Computed values

FeRhGa2 (space group I4/mmm) / r2SCAN meta-GGA / unit cell volume (8 atoms) 106.4 Å³
Zn4STe3 (space group R3m) / r2SCAN meta-GGA / cell volume V (hexagonal axes) 629.6 Å³ / number of formula units Z 3
TlCuO2 (space group P6_3/mmc) / r2SCAN meta-GGA / volume of the unit cell (8 atoms) 122.7 Å³
Nb2Fe3Co (space group P6_3/mmc) / r2SCAN meta-GGA / cell volume V (Z = 2) 163.1 Å³